Calculated properties

| Crystal | Symmetry | Case | Method | Result |
|---|---|---|---|---|
| AgPtLa₂ | P4/mmm | - | DFT (PBEsol) | lowest optical phonon at the zone centre (negative if imaginary) 50.92 cm⁻¹ |
| MgCd7SSe7 | P3m1 | -1.5% biaxial strain in the (0001) plane | PET-OMAD-S+D3(BJ) (machine-learned potential) | lowest optical phonon at the zone centre (negative if imaginary) 14.39 cm⁻¹ |
| BiLaK₂S₄ | P2/m | - | r2SCAN meta-GGA | lowest optical phonon at the zone centre (negative if imaginary) 20.08 cm⁻¹; mean electronic relative permittivity 5.432; long-wavelength refractive index (mean over directions) 2.331 |
| NiCuTe | F-43m | at 10 GPa | DFT (PBEsol) | lowest optical phonon at the zone centre (negative if imaginary) 153.3 cm⁻¹ |